Calculated properties

| crystal | space group | method | result |
|---|---|---|---|
| MoIrGa | F-43m | r²SCAN+rVV10 | elastic shear modulus 79 GPa; Young's modulus of elasticity 212 GPa |
| Sc4Co3 | R-3m | DFT (r2SCAN) | elastic shear modulus 46.9 GPa; Young's modulus of elasticity 117 GPa; Poisson ratio (ν) 0.25; mass density 4.93 g/cc; bulk modulus B 78.4 GPa; universal anisotropy index (5G_V/GR + KV/KR − 6) 1.2 |
| TlAcS2 | R-3m | r²SCAN+rVV10 | elastic shear modulus 21.1 GPa; Young's modulus of elasticity 54.4 GPa; Poisson ratio (ν) 0.29; mass density 6.68 g/cc; bulk modulus B 42.3 GPa; universal anisotropy index (5G_V/GR + KV/KR − 6) 1.0 |
| C20H12Cd3N2O12 | P-1 | r²SCAN+rVV10 | elastic shear modulus 15.9 GPa; Young's modulus of elasticity 41.9 GPa; Poisson ratio (ν) 0.32; mass density 2.84 g/cc; bulk modulus B 28.1 GPa; universal anisotropy index (5G_V/GR + KV/KR − 6) 8.0 |
| LaYNi2Ga2 | P-3m1 | DFT (r2SCAN) | elastic shear modulus 16.0 GPa; Young's modulus of elasticity 45.2 GPa; Poisson ratio (ν) 0.41; mass density 6.75 g/cc; bulk modulus B 77.8 GPa; universal anisotropy index (5G_V/GR + KV/KR − 6) 1.3 |
| In2Se3 | R3m | r²SCAN+rVV10 | elastic shear modulus 16 GPa; Young's modulus of elasticity 41 GPa |
| RhPTe | P213 | DFT (r2SCAN) | elastic shear modulus 94.2 GPa; Young's modulus of elasticity 231 GPa; Poisson ratio (ν) 0.23; mass density 7.79 g/cc; bulk modulus B 141 GPa; universal anisotropy index (5G_V/GR + KV/KR − 6) 0.27 |
| MnFeSb | F-43m | DFT (r2SCAN) | elastic shear modulus 50 GPa; Young's modulus of elasticity 126 GPa |